* La3CeO4Cl4 in Pmm2: r2SCAN+U unit cell volume (Z = 1) 234.2 Å³, volume per atom 19.52 Å³
* RbAg3Se2 in C2/m: r2SCAN meta-GGA unit-cell volume 603.1 Å³, number of formula units Z 4, volume per atom 25.13 Å³
* BaBe4O5 in C2/m: r2SCAN meta-GGA unit cell volume 186.4 Å³, number of atoms in the cell 20, volume per atom 9.320 Å³
* ScNiC2 (scandium nickel carbide) in P4/nmm: WC volume of the conventional unit cell 80.43 Å³, number of formula units Z 2
* LaAgF4 (lanthanum silver fluoride) in P4/mmm: HSE06 hybrid DFT volume of the conventional unit cell (6 atoms) 97.99 Å³
* Pb2MgSnS4 (lead magnesium tin sulfide) in R-3m: r2SCAN meta-GGA cell volume V (hexagonal axes) 572.8 Å³, number of atoms in the cell 24
* Ca2CdO3 (calcium cadmium oxide) in C2/m: SevenNet-l3i5 (machine-learned potential) cell volume V (Z = 4) 335.2 Å³
* Ag7PbP3S12 in P21/c: revPBE+D3 unit cell volume (Z = 4) 1869 Å³, volume per atom 20.31 Å³